* CuAlF6 (#148): r²SCAN total magnetic moment 2.0 μB per formula unit
* Ni2In-type NiMnGe: r²SCAN net moment per formula unit 0.00 μB
* Ni3Li2F8 (#166): LDA (VWN) total magnetic moment per formula unit 6.00 μB
* SnFeRu2 (#225): r²SCAN total spin moment per formula unit 4.35 μB
* NpIn3Cl7 (#8): r2SCAN+U total spin moment 3.00 μB/formula unit
* spinel ZnFe2O4 (Fd-3m): revPBE (remark: in its own antiferromagnetic order) magnetic moment 0.00 μB per formula unit
* GdLa2O4Cl (P4/mmm): HSE12s (remark: other calculations of this phase find no net moment) net moment 7.00 μB/formula unit
* RhCo2 (#140): GGA-PBE (remark: another spin order may be lower) net moment 4.01 μB/formula unit
* Ca3La3Sb4 (Cmmm): r²SCAN net moment per formula unit 0.98 μB
* Ni2CuO4 (#227): GGA-PBEsol magnetic moment 0.65 μB per formula unit
* Sr3Ca4PbCo4P8O32 (#1): r2SCAN+U net moment 0.00 μB/formula unit
* RhBO3 (#167): HSE total magnetic moment 0.00 μB/formula unit
* AlMgLiSe3 (#8): HSE total spin moment per formula unit 0.00 μB
* ZnHgPd2 (#139): r²SCAN magnetic moment 0.00 μB per formula unit
* BiGdO4 (#14): HSE (remark: other calculations of this phase find no net moment) total magnetic moment per formula unit 7.00 μB
* V4SiN3 (#194): GGA-PBEsol magnetic moment 0.00 μB per formula unit
* Pt3Gd (#221): GGA-PBE net magnetic moment 0.00 μB/formula unit
* ZnRb2SiH6 (#186): r²SCAN magnetic moment per formula unit 0.00 μB
* In2AlVO6 (P-6m2): r²SCAN (remark: the magnetic order is undecided) total magnetic moment per formula unit 2.0 μB
* HoNbO4 (C2/c): r²SCAN (remark: 4f moments left out) net magnetic moment 0.00 μB per formula unit
* Ti2Si (#225): GGA-PBE total spin moment 0.42 μB/formula unit
* Pb2Na3Cl7 (#12): r2SCAN+rVV10 total spin moment 0.00 μB per formula unit
* Ni2Co3Fe (#38): r²SCAN (remark: another spin order may be lower) total magnetic moment per formula unit 9.68 μB
* MnNb2B2 (#127): r²SCAN magnetic moment 0.00 μB per formula unit
* Sr2CaCoS6 (P21/c): r²SCAN (remark: another spin order may be lower) magnetic moment 1.00 μB/formula unit
* AlZnPO (#3): r2SCAN+rVV10 net magnetic moment 0.00 μB/formula unit
* InCoF7 (#129): r2SCAN+U+rVV10 magnetic moment 0.00 μB per formula unit
* SnMnBaSb (#63): HISS (remark: another spin order may be lower) total magnetic moment per formula unit 4.65 μB
* CsTlF4 (I4/mcm): r²SCAN total magnetic moment per formula unit 0.00 μB
* PdRhFe6 (#65): r²SCAN magnetic moment 18.92 μB/formula unit
* chalcopyrite CdSiAs2: r2SCAN+rVV10 magnetic moment per formula unit 0.00 μB
* Co3ZnS4 (#121): r²SCAN total magnetic moment 0.00 μB per formula unit